formula  symmetry  functional  remark  result
TaMg2N3  #15  DFT-r2SCAN  -  cell volume V 293.9 Å³; number of formula units Z 4
ordered BeCu2Sn0.5Ge0.5S4  #5  DFT-r2SCAN  -  cell volume V 568.1 Å³; number of atoms in the cell 32
Er3Al5O12  Ia-3d  revTPSS  -  unit cell volume 1715 Å³; number of atoms in the cell 160
SnTaZrS6  #156  HSE06+D3(BJ)  -  unit cell volume (9 atoms) 182.4 Å³
IrAuIn2  Fm-3m  DFT-r2SCAN  -  cell volume V (Z = 4) 289.7 Å³; volume per atom 18.11 Å³
GaIrSr2O6  #12  MACE-MPA-0 (machine-learned potential)  -  unit cell volume (Z = 2) 248.5 Å³
ZrSeTe  #11  r2SCAN+D3(BJ)  -  cell volume 172.6 Å³; number of atoms in the cell 6
Al6MgAuHf4  #12  MACE-MPA-0 (machine-learned potential)  -  unit cell volume 428.8 Å³; number of formula units Z 2
SnZnTaMg  #2  DFT-PBEsol  -  cell volume V 71.15 Å³; number of atoms in the cell 4
Ir2O3  R-3c  DFT-r2SCAN  -  cell volume V (hexagonal axes) 329.7 Å³; number of atoms in the cell 30
RuCsO3  #166  SevenNet-l3i5 (machine-learned potential)  -  unit cell volume (hexagonal axes) 523.9 Å³; number of atoms in the cell 30
BaMg2Tl2  I4/mmm  DFT-r2SCAN  -  unit cell volume 301.9 Å³; number of atoms in the cell 10
FeRbBr3  #72  DFT-r2SCAN  -  unit-cell volume 579.6 Å³; number of atoms in the cell 20
IrCaBa2O6  #225  DFT-PBEsol  not the ground state  cell volume V 584.3 Å³; number of atoms in the cell 40
ceria (CeO2)  -  optB86b-vdW+U  -  unit cell volume (Z = 4) 164.0 Å³
rock-salt TiN  Fm-3m  DFT-r2SCAN  -  unit cell volume (8 atoms) 76.19 Å³
Tl2Ba4O9C  #8  DFT-r2SCAN  -  volume of the conventional unit cell (32 atoms) 557.4 Å³; volume per atom 17.42 Å³
Au5Sc  #123  PET-OMAD-S (machine-learned potential)  -  unit cell volume (Z = 1) 105.0 Å³; volume per atom 17.50 Å³
Al  #229  r2SCAN+rVV10  -  unit cell volume (2 atoms) 32.15 Å³
TaLaPb2O6  #148  DFT-HSE06  -  unit cell volume (hexagonal axes) 467.8 Å³; number of atoms in the cell 30
CuMgCsSe2  #67  DFT-PBEsol  -  volume of the conventional unit cell 554.4 Å³; number of atoms in the cell 20; volume per atom 27.72 Å³
Ni2PdCo  #156  DFT-r2SCAN  -  unit cell volume (4 atoms) 47.62 Å³
GaLiSSe  #24  DFT-r2SCAN  -  volume of the conventional unit cell 345.2 Å³; number of atoms in the cell 16; volume per atom 21.57 Å³
NbScSe4  #12  r2SCAN+rVV10  -  unit cell volume (24 atoms) 554.4 Å³
BiPd4Te3  P-6m2  DFT-r2SCAN  -  volume of the conventional unit cell (Z = 1) 175.7 Å³
IrTbSi  #62  DFT-PBEsol  -  unit cell volume (Z = 4) 211.1 Å³
Mn3MgCu2O8  #166  DFT-PBE  -  volume of the unit cell (hexagonal axes, 42 atoms) 432.6 Å³
RbGdS4  P4/nbm  DFT-r2SCAN  -  unit-cell volume (Z = 2) 297.2 Å³
GaAl4Sb5  I-4  DFT-PBEsol  -  unit cell volume 581.1 Å³; number of atoms in the cell 20
YAlGe  Cmcm  DFT-HSE06  -  volume of the conventional unit cell 269.4 Å³; number of formula units Z 4
Ga3B2SbN3As3  P31m  MACE-MPA-0 (machine-learned potential)  -  cell volume V (Z = 1) 184.6 Å³; volume per atom 15.38 Å³
SnHfO3  #148  vdW-DF-cx  -  volume of the conventional unit cell (hexagonal axes) 509.4 Å³; number of atoms in the cell 30